Computed values

When Ca3CoRhO6 (P-1) (at 300 K) is calculated with r2SCAN+U, the κ_lat (a axis) is 2.1 W/(m·K), the lattice contribution to the b-axis thermal conductivity is 1.9 W/(m·K) and the κ_lat (c axis) is 1.8 W/(m·K). When NbVRh2 (P4/mmm) is calculated with DFT-r2SCAN, the worst-axis ρ_0λ is 23.5 ×10⁻¹⁶ Ω m². We ran HISS on CoPd4Zn (P4/mmm) and found that its calculated VBM–CBM gap is 0.00 eV. We ran DFT-HSE06 on migration of the Co interstitial in 3C-SiC (+1 charge state, unpaired electrons: 2) and found that its energy barrier for three-dimensional migration is 2.15 eV. When shortite Na2Ca2(CO3)3 is calculated with DFT-r2SCAN, the vibrational contribution to the free energy at 50 K is 97 meV per atom, the vibrational contribution to the free energy at 100 K is 95 meV per atom, the vibrational contribution to the free energy at 200 K is 86 meV per atom, the vibrational contribution to the free energy at 298 K is 70 meV per atom, the vibrational contribution to the free energy at 600 K is -9 meV per atom and the vibrational contribution to the free energy at 1000 K is -165 meV per atom. When CaCrF6 (R-3) is calculated with DFT-HSE06, the net spin moment is 0.00 μB/atom. We ran r2SCAN + spin-orbit coupling on free carriers (electrons) in AgInGeSe4 (I-4) and found that its (S²σ/τ)_max at T = 300 K is 1.5 ×10¹⁰ W/(m K² s), its (S²σ/τ)_max at T = 600 K is 4.1 ×10¹⁰ W/(m K² s) and its (S²σ/τ)_max at T = 900 K is 10 ×10¹⁰ W/(m K² s). When TlPbMn2SeBr5 (Amm2) is calculated with r2SCAN+U+rVV10, the ΔE_f is -1.08 eV per atom. When NbB(001) [Cmcm]/BiSe2(10-1) [C2/m] is calculated with r2SCAN+rVV10, the closest atomic contact across the interface is 2.01 angstrom and the interfacial dipole energy is -1.43 eV. When GaIn4As3Bi2 (R3m) is calculated with DFT-PBEsol, the c44 is 18.69 GPa, the Voigt-Reuss-Hill Poisson ratio ν_VRH is 0.296, the longitudinal sound velocity v_l (polycrystalline) is 3.482 km/s, the transverse wave speed c_T in a polycrystalline solid is 1.873 km/s and the Debye temperature Θ_D from the average sound velocity is 198.9 K. When Ca12Ag6In (Im-3) is calculated with DFT-r2SCAN, the real permittivity ε′ at 633 nm is -9.1 and the imaginary part of the relative permittivity at 633 nm is 11. When NiNb2O6 (P321) is calculated with r2SCAN+U and HSE06, the high-frequency dielectric constant is 5.40, the refr. index is 2.32, the birefringence is 0.155, the R (below E_g) is 0.159, the α_el is 14.1 Å³ per formula unit and the highest infrared-active longitudinal optical mode frequency is 870 1/cm. We ran DFT-r2SCAN on CaRu2Ge2 (I4/mmm) and found that its main component V_zz of the EFG tensor at Ca is -3.55 ×10²¹ V/m², its Ca quadrupolar asymmetry parameter η_Q is 0.00, its Ca quadrupolar coupling constant C_Q (absolute value) is 3.50 MHz, its highest ν_NQR(Ca) is 0.750 MHz, its main component V_zz of the EFG tensor at Ru is 6.97 ×10²¹ V/m² and its Ru quadrupolar asymmetry parameter η_Q is 0.00. When NaGdSe2 (R-3m) is calculated with r2SCAN+rVV10, the Pugh's ratio B/G is 1.51, the v_l is 3.84 km/s, the sound velocity v_T (shear mode) is 2.28 km/s, the mean acoustic wave velocity is 2.52 km/s, the Debye temperature is 255 K and the κ_min is 0.54 W/(m·K). When ScNi5 (Cmmm) is calculated with PBEsol+DMFT, the maximum PM-phase persistent d-shell moment is 0.173 Bohr magnetons, the max. instantaneous d moment is 1.028 Bohr magnetons and the quasiparticle mass renormalization is 1.733. When Sr2As6O11 (P1) is calculated with DFT-r2SCAN, the highest infrared-active longitudinal optical mode frequency is 876 1/cm.